| Formula | Symmetry | System | Method | Result |
|---|---|---|---|---|
| orthorhombic AuCaZn | No. 44 | - | r2SCAN meta-GGA | energy above hull 21 meV/atom; cohesive energy 2.96 eV/atom; states at Fermi level 0.50 per eV per atom; unenhanced Sommerfeld coefficient 3.54 mJ/(mol K²); density 7.81 g/cm³; formation energy with spin-orbit coupling -0.650 eV/atom |
| rhombohedral Co<sub>3</sub>Nb<sub>2</sub>Pt | No. 166 | - | PBEsol+DMFT | electronic heat capacity coefficient γ 31.788 mJ/(mol K²) |
| monoclinic CoInSi | No. 11 | biaxial ε<sub>∥</sub> = +2%, (010) plane | PBEsol+DMFT | electronic heat capacity coefficient γ 4.791 mJ/(mol K²) |
| norbergite (F<sub>2</sub>Mg<sub>3</sub>O<sub>4</sub>Si) | - | - | r2SCAN meta-GGA | vibrational entropy (50 K) 3 J/(mol K); vibrational entropy (100 K) 23 J/(mol K); vibrational entropy (200 K) 87 J/(mol K); vibrational entropy (298 K) 150 J/(mol K); vibrational entropy (600 K) 292 J/(mol K); vibrational entropy (1000 K) 412 J/(mol K) |
| tetragonal NiSiZr | No. 129 | - | PBEsol+DMFT | electronic heat capacity coefficient γ 4.632 mJ/(mol K²) |
| tetragonal Al<sub>4</sub>Au<sub>3</sub>SnSr<sub>2</sub> | No. 115 | - | r2SCAN meta-GGA | energy above hull 42 meV/atom; cohesive energy 3.77 eV/atom; states at Fermi level 0.38 per eV per atom; unenhanced Sommerfeld coefficient 8.9 mJ/(mol K²); density 7.52 g/cm³; formation energy with spin-orbit coupling -0.641 eV/atom |
| tetragonal FeNiScZr | No. 99 | - | r2SCAN meta-GGA | energy above hull 117 meV/atom; cohesive energy 4.97 eV/atom; states at Fermi level 0.56 per eV per atom; unenhanced Sommerfeld coefficient 5.28 mJ/(mol K²); density 6.49 g/cm³ |
| Pd4PtAg | Fddd | - | r2SCAN meta-GGA | energy above hull 20 meV/atom; cohesive energy 4.18 eV/atom; states at Fermi level 0.98 per eV per atom; unenhanced Sommerfeld coefficient 13.92 mJ/(mol K²); density 13.15 g/cm³; formation energy with spin-orbit coupling -0.029 eV/atom |